Within r2SCAN+SOC, conduction electrons in orthorhombic GaAlP₂S₈ (space group P222) is found to have a thermopower at 300 K for a doping level of 1e+18 cm⁻³ of -698 μV K⁻¹, a thermopower at 300 K for a doping level of 1e+19 cm⁻³ of -500 μV K⁻¹, a thermopower at 300 K for a doping level of 1e+20 cm⁻³ of -303 μV K⁻¹ and a thermopower at 300 K for a doping level of 1e+21 cm⁻³ of -114 μV K⁻¹. Within r2SCAN+SOC, conduction electrons in rhombohedral Sr₂LaBiO₆ (space group R3̄) is found to have a thermopower at 300 K for a doping level of 1e+18 cm⁻³ of -545 μV K⁻¹, a thermopower at 300 K for a doping level of 1e+19 cm⁻³ of -348 μV K⁻¹, a thermopower at 300 K for a doping level of 1e+20 cm⁻³ of -165 μV K⁻¹ and a thermopower at 300 K for a doping level of 1e+21 cm⁻³ of -53 μV K⁻¹.